Computed values

Compound  Space group  Functional  Result
AgIr2Cu  P4/mmm  rev-vdW-DF2  cell volume V 57.96 Å³; number of formula units Z 1
monoclinic Hf5S5Se3Te2  #8  rVV10  unit cell volume 762.9 Å³; number of atoms in the cell 30
rock-salt VC  Fm-3m  r2SCAN+rVV10  volume of the conventional unit cell (8 atoms) 71.02 Å³; volume per atom 8.878 Å³
monoclinic MoNbSe4  #8  PBE+D3(BJ)  cell volume V 241.0 Å³; number of formula units Z 2
tetragonal Ga4In3CdZn4  #107  r²SCAN  volume of the unit cell (Z = 2) 463.9 Å³
monoclinic KCN7  #14  r²SCAN  unit cell volume (Z = 4) 529.9 Å³
tetragonal CuSr2TeO6  #87  r2SCAN+rVV10  cell volume 248.0 Å³; number of formula units Z 2
orthorhombic LaBaNO  #29  GGA-PBEsol  unit cell volume (16 atoms) 365.8 Å³; volume per atom 22.86 Å³
monoclinic Fe2Bi5O12  #12  r2SCAN+U  cell volume V (38 atoms) 517.6 Å³; volume per atom 13.62 Å³
tetragonal PtIr  #129  r²SCAN  unit cell volume 59.08 Å³; number of atoms in the cell 4; volume per atom 14.77 Å³
YFeSi  P4/nmm  GGA-PBEsol  volume of the unit cell (Z = 2) 102.8 Å³
rhombohedral SnGe2Si7  #160  GGA-PBE  volume of the unit cell (hexagonal axes) 672.3 Å³; number of formula units Z 3
trigonal Au2CoFe3  #156  GGA-PBEsol  unit cell volume (Z = 1) 81.02 Å³
Cu2ZrBr6  R-3  r2SCAN+D4  volume of the unit cell (hexagonal axes, 27 atoms) 736.6 Å³
rhombohedral Li3RuLa2  #166  LDA  cell volume (hexagonal axes) 354.5 Å³; number of formula units Z 3
NaB3O5  P21/c  AM05  cell volume 1243 Å³; number of atoms in the cell 108
trigonal In6Sr2Ge  #164  LDA  unit-cell volume (9 atoms) 230.3 Å³; volume per atom 25.59 Å³
tetragonal Cu4O3  #141  SCAN  cell volume V 329.0 Å³; number of formula units Z 4; volume per atom 11.75 Å³
trigonal MoTaCS  #156  r²SCAN  conventional cell volume (Z = 1) 51.56 Å³
monoclinic Pb2SO4F2  #15  r²SCAN  unit-cell volume (Z = 4) 522.0 Å³; volume per atom 14.50 Å³
monoclinic Al2SrO4  #5  rigid-ion Morse (force field)  volume of the conventional unit cell (Z = 4) 373.0 Å³
monoclinic GaMgCuTe3  #8  r2SCAN+rVV10  unit cell volume 348.4 Å³; number of atoms in the cell 12
cubic Rh7Zr4Ge6  #229  r²SCAN  conventional cell volume 542.0 Å³; number of formula units Z 2
monoclinic WMoV9  #8  PET-OMat-S (machine-learned potential)  unit cell volume 305.4 Å³; number of formula units Z 2; volume per atom 13.88 Å³
SrMg2Bi2  P-3m1  HSEsol  cell volume V (Z = 1) 155.9 Å³
orthorhombic PtIrO4  #47  GGA-PBE  conventional cell volume 133.6 Å³; number of formula units Z 2; volume per atom 11.13 Å³
tetragonal V5B2Sb  #140  r²SCAN  volume of the unit cell 393.6 Å³; number of formula units Z 4
Zn5TeSe4  Immm  r2SCAN+D3(BJ)  unit-cell volume 387.2 Å³; number of formula units Z 2; volume per atom 19.36 Å³
monoclinic V3S4  #12  PET-OMat-S (machine-learned potential)  cell volume V (14 atoms) 217.2 Å³; volume per atom 15.51 Å³
Ti2TaAl9  C2/m  EAM (force field)  volume of the unit cell (Z = 2) 402.5 Å³; volume per atom 16.77 Å³
WAl12  Im-3  TM  unit cell volume (26 atoms) 421.0 Å³
orthorhombic TiHfN  #31  GGA-PBEsol  unit cell volume 81.43 Å³; number of atoms in the cell 6